DFT results

compound; symmetry; theory; result
YIr3B; Pm-3m; r2SCAN; "mass per unit volume 15.17 g/cm^3; energy relative to competing phases 39 meV/atom; cohesive energy (E_coh) 7.03 eV per atom; density of states at the Fermi level 0.47 per eV per atom"
tetragonal K2GeBr6; I4/m, #87; r2SCAN+rVV10; "mass per unit volume 3.89 g/cm^3; energy relative to competing phases 34 meV/atom; cohesive energy (E_coh) 2.86 eV per atom"